| Crystal | Symmetry | Functional | Result |
|---|---|---|---|
| Ge3Si | Pmn21 | DFT-PBEsol | volume of the unit cell 177.1 Å³; number of formula units Z 2; volume per atom 22.14 Å³ |
| Pt6Ge2Si | P-6, hexagonal | DFT-PBEsol | volume of the unit cell 134.7 Å³; number of formula units Z 1 |
| Nb3CN2 | P-6m2, hexagonal | SevenNet-l3i5 (machine-learned potential) | volume of the unit cell (6 atoms) 68.14 Å³ |
| ordered Sn0.625Ge0.375 | P-43m, cubic | MACE-MPA-0 (machine-learned potential) | volume of the unit cell (8 atoms) 243.4 Å³ |
| HfSi (hafnium silicide) | Fm-3m, cubic | MACE-MPA-0 (machine-learned potential) | volume of the unit cell 152.0 Å³; number of formula units Z 4 |
| Mg2SiO4 | P-3m1, trigonal | PBE+D3 | volume of the unit cell 149.6 Å³; number of atoms in the cell 14; volume per atom 10.69 Å³ |
| Sc2ZrFe | Cmcm | DFT (LDA) | volume of the unit cell (Z = 4) 297.4 Å³; volume per atom 18.59 Å³ |
| MgZn5STe5 | P3m1, trigonal | DFT-PBEsol | volume of the unit cell 326.8 Å³; number of formula units Z 1 |
| half-Heusler LiMgSb | - | DFT (r2SCAN) | volume of the unit cell (12 atoms) 291.7 Å³ |
| CsCl-type RuSi | Pm-3m, cubic | DFT (LDA) | volume of the unit cell 24.31 Å³; number of atoms in the cell 2 |
| Al2Se2Te | Immm, orthorhombic | DFT (r2SCAN) | volume of the unit cell (10 atoms) 240.1 Å³; volume per atom 24.01 Å³ |
| ZnAl2O4 spinel | Fd-3m | SevenNet-0 (machine-learned potential) | volume of the unit cell (Z = 8) 546.9 Å³ |
| BaSrSc4O8 | P-31m | rigid-ion Morse (force field) | volume of the unit cell 244.2 Å³; number of atoms in the cell 14; volume per atom 17.44 Å³ |
| Pt2Co3Ni2Al7 | P2/m | DFT-PBEsol | volume of the unit cell 172.3 Å³; number of formula units Z 1 |
| ZnNi3O7 (zinc nickel oxide) | R-3, rhombohedral | r²SCAN+U | volume of the unit cell (hexagonal axes) 661.3 Å³; number of formula units Z 6 |
| LiOH | R3m, rhombohedral | SevenNet-l3i5 (machine-learned potential) | volume of the unit cell (hexagonal axes, 9 atoms) 73.77 Å³ |
| intermetallic Ru2PtNi | C2/m, monoclinic | DFT-PBE | volume of the unit cell 108.8 Å³; number of atoms in the cell 8 |
| Zr3N2 | R-3m | PET-OMat-S (machine-learned potential) | volume of the unit cell (hexagonal axes) 219.3 Å³; number of formula units Z 3 |
| SnPb2SiO8 | Immm, orthorhombic | PET-OMAD-S (machine-learned potential) | volume of the unit cell 288.5 Å³; number of formula units Z 2 |
| LiTaSiO5 | Cc, monoclinic | PBE0 | volume of the unit cell (32 atoms) 381.4 Å³ |
| Pt4S5Te3 | Pm, monoclinic | r²SCAN+D3(BJ) | volume of the unit cell 249.8 Å³; number of formula units Z 1 |
| intermetallic Nb3Cr | C2/m, monoclinic | DFT-PBEsol | volume of the unit cell 127.7 Å³; number of atoms in the cell 8; volume per atom 15.96 Å³ |
| B2NP | R3m | DFT-PBE | volume of the unit cell (hexagonal axes) 107.6 Å³; number of atoms in the cell 12 |
| intermetallic YSc3Rh | Pmmn, orthorhombic | DFT (r2SCAN) | volume of the unit cell (10 atoms) 234.8 Å³; volume per atom 23.48 Å³ |